[r²SCAN+rVV10] InUI6 [C2/m]: energy above hull = 89 meV/atom, cohesive energy = 3.02 eV/atom, states at Fermi level = 0.29 per eV per atom, unenhanced Sommerfeld coefficient = 5.44 mJ/(mol K²), density = 5.54 g/cm³, formation energy with spin-orbit coupling = -0.826 eV/atom
[r2SCAN] Sc2Zr3Zn3 [Immm]: energy above hull = 57 meV/atom, cohesive energy = 3.92 eV/atom, states at Fermi level = 0.71 per eV per atom, unenhanced Sommerfeld coefficient = 13.44 mJ/(mol K²), density = 5.91 g/cm³
[r2SCAN] Ba3ScZr2O9 [P-3m1]: energy above hull = 33 meV/atom, cohesive energy = 6.55 eV/atom, states at Fermi level = 0.36 per eV per atom, unenhanced Sommerfeld coefficient = 12.6 mJ/(mol K²), density = 5.85 g/cm³
[r2SCAN] Sc2HfPd3Ge3 [Amm2]: energy above hull = 11 meV/atom, cohesive energy = 5.19 eV/atom, states at Fermi level = 0.58 per eV per atom, unenhanced Sommerfeld coefficient = 12.33 mJ/(mol K²), density = 8.73 g/cm³, formation energy with spin-orbit coupling = -0.923 eV/atom
[r2SCAN] Ti5WIn2 [I4/mmm]: energy above hull = 14 meV/atom, cohesive energy = 4.72 eV/atom, states at Fermi level = 0.56 per eV per atom, unenhanced Sommerfeld coefficient = 10.48 mJ/(mol K²), density = 7.63 g/cm³, formation energy with spin-orbit coupling = -0.190 eV/atom
[r2SCAN] La2Pt4CuAl3 [P-4m2]: energy above hull = 33 meV/atom, cohesive energy = 5.59 eV/atom, states at Fermi level = 0.61 per eV per atom, unenhanced Sommerfeld coefficient = 14.4 mJ/(mol K²), density = 10.41 g/cm³, formation energy with spin-orbit coupling = -1.046 eV/atom
[r2SCAN] Tm2Ni2Sn [P4/mbm] (remark: 4f levels left out): energy above hull = 18 meV/atom, states at Fermi level = 0.54 per eV per atom, unenhanced Sommerfeld coefficient = 6.35 mJ/(mol K²), density = 10.16 g/cm³, formation energy with spin-orbit coupling = -0.629 eV/atom
[r²SCAN+U] YNi7O12 [Im-3]: energy above hull = 72 meV/atom, states at Fermi level = 0.15 per eV per atom, unenhanced Sommerfeld coefficient = 7.2 mJ/(mol K²), density = 6.18 g/cm³
[r2SCAN] BiZnF6 [P-31c]: energy above hull = 61 meV/atom, cohesive energy = 3.44 eV/atom, states at Fermi level = 0.36 per eV per atom, unenhanced Sommerfeld coefficient = 6.80 mJ/(mol K²), density = 5.58 g/cm³, formation energy with spin-orbit coupling = -2.235 eV/atom
[r2SCAN] Ir2TiIn [I4/mmm]: energy above hull = 26 meV/atom, cohesive energy = 6.00 eV/atom, states at Fermi level = 0.26 per eV per atom, unenhanced Sommerfeld coefficient = 2.48 mJ/(mol K²), density = 14.48 g/cm³, formation energy with spin-orbit coupling = -0.647 eV/atom
[r2SCAN] La2PtCu2 [C2/m]: energy above hull = 53 meV/atom, cohesive energy = 4.84 eV/atom, states at Fermi level = 0.58 per eV per atom, unenhanced Sommerfeld coefficient = 6.90 mJ/(mol K²), density = 8.58 g/cm³, formation energy with spin-orbit coupling = -0.563 eV/atom
[r2SCAN] NdPtSn [P-62m] (remark: 4f levels left out): energy above hull = 0.0 meV/atom, states at Fermi level = 0.29 per eV per atom, unenhanced Sommerfeld coefficient = 2.04 mJ/(mol K²), density = 11.03 g/cm³, formation energy with spin-orbit coupling = -1.125 eV/atom
[r2SCAN] Ta6RhSn [Pm-3]: energy above hull = 77 meV/atom, cohesive energy = 7.21 eV/atom, states at Fermi level = 1.03 per eV per atom, unenhanced Sommerfeld coefficient = 19.44 mJ/(mol K²), density = 15.27 g/cm³, formation energy with spin-orbit coupling = -0.166 eV/atom
[r2SCAN] Sr5Rh19P12 [P-62m]: energy above hull = 14 meV/atom, cohesive energy = 5.21 eV/atom, states at Fermi level = 0.59 per eV per atom, unenhanced Sommerfeld coefficient = 50.0 mJ/(mol K²), density = 8.24 g/cm³
[r2SCAN] Hf3Ti2Cu3 [Immm]: energy above hull = 86 meV/atom, cohesive energy = 5.08 eV/atom, states at Fermi level = 0.96 per eV per atom, unenhanced Sommerfeld coefficient = 18.08 mJ/(mol K²), density = 10.13 g/cm³, formation energy with spin-orbit coupling = -0.064 eV/atom
[r2SCAN] HfCuGa2 [P4/mmm]: energy above hull = 7 meV/atom, cohesive energy = 4.38 eV/atom, states at Fermi level = 0.29 per eV per atom, unenhanced Sommerfeld coefficient = 2.72 mJ/(mol K²), density = 10.14 g/cm³, formation energy with spin-orbit coupling = -0.396 eV/atom
[r2SCAN] NiRh2InC [P4/mmm]: energy above hull = 87 meV/atom, cohesive energy = 5.24 eV/atom, states at Fermi level = 0.65 per eV per atom, unenhanced Sommerfeld coefficient = 7.65 mJ/(mol K²), density = 10.08 g/cm³
[r2SCAN] La2AgC [Cmcm]: energy above hull = 45 meV/atom, cohesive energy = 4.82 eV/atom, states at Fermi level = 0.55 per eV per atom, unenhanced Sommerfeld coefficient = 5.20 mJ/(mol K²), density = 6.84 g/cm³
[r2SCAN] PuFeAl [C2/m]: energy above hull = 52 meV/atom, cohesive energy = 4.07 eV/atom, states at Fermi level = 0.71 per eV per atom, unenhanced Sommerfeld coefficient = 5.01 mJ/(mol K²), density = 9.81 g/cm³, formation energy with spin-orbit coupling = -0.257 eV/atom
[r2SCAN] V2Ni2Pd [P4/mbm]: energy above hull = 83 meV/atom, cohesive energy = 4.71 eV/atom, states at Fermi level = 0.46 per eV per atom, unenhanced Sommerfeld coefficient = 5.40 mJ/(mol K²), density = 8.62 g/cm³
[r2SCAN] CrCoAs2 [P-3m1]: energy above hull = 14 meV/atom, cohesive energy = 3.78 eV/atom, states at Fermi level = 0.39 per eV per atom, unenhanced Sommerfeld coefficient = 3.68 mJ/(mol K²), density = 7.18 g/cm³
[r2SCAN] PdCu4 [I4/m]: energy above hull = 13 meV/atom, cohesive energy = 4.00 eV/atom, states at Fermi level = 0.30 per eV per atom, unenhanced Sommerfeld coefficient = 3.60 mJ/(mol K²), density = 9.82 g/cm³
[r2SCAN] ZrPdPtIn [F-43m]: energy above hull = 30 meV/atom, cohesive energy = 5.33 eV/atom, states at Fermi level = 0.58 per eV per atom, unenhanced Sommerfeld coefficient = 5.48 mJ/(mol K²), density = 11.77 g/cm³, formation energy with spin-orbit coupling = -0.852 eV/atom
[r2SCAN] Nb2IrB2 [P4/mbm]: energy above hull = 59 meV/atom, cohesive energy = 7.22 eV/atom, states at Fermi level = 0.66 per eV per atom, unenhanced Sommerfeld coefficient = 7.75 mJ/(mol K²), density = 11.05 g/cm³, formation energy with spin-orbit coupling = -0.743 eV/atom